1. AlGe2Br4F3 (space group P-6m2, hexagonal): rev-vdW-DF2 net moment 0.00 μB/atom